[DFT (r2SCAN)] Ba2Mg3In in R-3m: CIELAB lightness = 80, CIELAB a* = 1, b* value = 8, C* value in CIELAB color space = 8
[DFT (r2SCAN)] LuPdZn in P-62m: CIELAB lightness = 80, CIELAB a* = 7, b* value = 10, C* value in CIELAB color space = 12
[DFT (r2SCAN)] lanthanum zinc germanide La2ZnGe3 in Fmmm, no. 69: CIELAB lightness = 74, CIELAB a* = 2, b* value = 5, C* value in CIELAB color space = 5
[DFT (r2SCAN)] In in I4_1/acd, no. 142: CIELAB lightness = 95, CIELAB a* = -1, b* value = 1, C* value in CIELAB color space = 1
[DFT (r2SCAN)] strontium iridium copper germanide SrIrCuGe2 in I-4m2, no. 119: CIELAB lightness = 63, CIELAB a* = 5, b* value = -12, C* value in CIELAB color space = 13
[DFT (r2SCAN)] Ag-Zn-Al compound Ag6Zn5Al in Cmmm, no. 65: CIELAB lightness = 81, CIELAB a* = 0.00, b* value = -3, C* value in CIELAB color space = 3
[DFT (r2SCAN)] Sc-Cu-Sn compound ScCu2Sn2 in I4/mmm, no. 139: CIELAB lightness = 77, CIELAB a* = 4, b* value = 3, C* value in CIELAB color space = 5
[DFT (r2SCAN)] Ba-Sc-Mg-Sn compound BaScMgSn2 in I-4m2, no. 119: CIELAB lightness = 71, CIELAB a* = 3, b* value = -2, C* value in CIELAB color space = 4
[DFT (r2SCAN)] La-Ru-Pd-Pt compound La6RuPdPt2 in R3, no. 146: CIELAB lightness = 76, CIELAB a* = 1, b* value = 0.00, C* value in CIELAB color space = 1
[DFT (r2SCAN)] calcium tantalum niobium nitride Ca3TaNb2N6 in C2/m, no. 12: CIELAB lightness = 59, CIELAB a* = -11, b* value = -9, C* value in CIELAB color space = 14
[DFT (r2SCAN)] Hf-Fe-Rh-Sn compound HfFeRhSn in F-43m, no. 216: CIELAB lightness = 70, CIELAB a* = -1, b* value = -5, C* value in CIELAB color space = 5
[DFT (r2SCAN)] Ba-Mg-Zn compound BaMg11Zn in C2/m, no. 12: CIELAB lightness = 92, CIELAB a* = 0.00, b* value = 0.00, C* value in CIELAB color space = 0.00
[DFT (r2SCAN)] Pd3Pt2Ag3 in Immm: CIELAB lightness = 84, CIELAB a* = 0.00, b* value = 5, C* value in CIELAB color space = 5
[DFT (r2SCAN)] Ca2InGa in P4/mmm: CIELAB lightness = 83, CIELAB a* = 7, b* value = 9, C* value in CIELAB color space = 11
[DFT (r2SCAN)] Ca-Cu-Sn compound CaCu6Sn2 in P4/mmm, no. 123: CIELAB lightness = 82, CIELAB a* = -2, b* value = 5, C* value in CIELAB color space = 6
[DFT (r2SCAN)] Mg3Ag2Ga2 in Immm: CIELAB lightness = 90, CIELAB a* = -1, b* value = 0.00, C* value in CIELAB color space = 1
[DFT (r2SCAN)] ordered Hf0.2Ti0.8Rh in P4/mmm, no. 123: CIELAB lightness = 72, CIELAB a* = 5, b* value = -2, C* value in CIELAB color space = 5
[DFT (r2SCAN)] ScTi5C6 in C2/m: CIELAB lightness = 72, CIELAB a* = 3, b* value = 3, C* value in CIELAB color space = 4
[DFT (r2SCAN)] CaHgGe in P63mc: CIELAB lightness = 83, CIELAB a* = -3, b* value = -4, C* value in CIELAB color space = 5
[DFT (r2SCAN)] ordered YIn0.8Al0.2 in P4/mmm, no. 123: CIELAB lightness = 82, CIELAB a* = 1, b* value = -1, C* value in CIELAB color space = 1
[DFT (r2SCAN)] Li-Tl compound LiTl in Pm-3m, no. 221: CIELAB lightness = 97, CIELAB a* = 0.00, b* value = 1, C* value in CIELAB color space = 1
[DFT (r2SCAN)] Zn-Ga-Sn compound Zn4Ga4Sn in C2/m, no. 12: CIELAB lightness = 93, CIELAB a* = 0.00, b* value = -1, C* value in CIELAB color space = 1
[DFT (r2SCAN)] Ba-Pd-In compound BaPdIn5 in P4/mmm, no. 123: CIELAB lightness = 87, CIELAB a* = 2, b* value = 4, C* value in CIELAB color space = 4
[DFT (r2SCAN)] Ba3Pt7Au2 in R-3m: CIELAB lightness = 79, CIELAB a* = 0.00, b* value = 5, C* value in CIELAB color space = 5
[DFT (r2SCAN)] Nb-Mn compound Nb3Mn in Fm-3m, no. 225: CIELAB lightness = 86, CIELAB a* = -2, b* value = 9, C* value in CIELAB color space = 9
[DFT (r2SCAN)] Ti6Ge2Sb in P-62m, no. 189: CIELAB lightness = 73, CIELAB a* = 13, b* value = -5, C* value in CIELAB color space = 14
[DFT (r2SCAN)] Mg-Ir-Bi compound Mg3IrBi in Pmma, no. 51: CIELAB lightness = 76, CIELAB a* = 0.00, b* value = 2, C* value in CIELAB color space = 2
[DFT (r2SCAN)] lanthanum ruthenium boride LaRu2B6 in Immm, no. 71: CIELAB lightness = 77, CIELAB a* = -2, b* value = 10, C* value in CIELAB color space = 10
[DFT (r2SCAN)] Ir2Rh2CoCa2B4 in Fmmm, no. 69: CIELAB lightness = 75, CIELAB a* = 1, b* value = 3, C* value in CIELAB color space = 3
[DFT (r2SCAN)] Zr-Fe-Pt compound ZrFe4Pt in F-43m, no. 216: CIELAB lightness = 82, CIELAB a* = 1, b* value = 6, C* value in CIELAB color space = 6
[DFT (r2SCAN)] Sc-Ga compound ScGa2 in I4_1/amd, no. 141: CIELAB lightness = 83, CIELAB a* = -1, b* value = 3, C* value in CIELAB color space = 3
[DFT (r2SCAN)] Hf6BSb2 in P-62m, no. 189: CIELAB lightness = 78, CIELAB a* = -1, b* value = 7, C* value in CIELAB color space = 7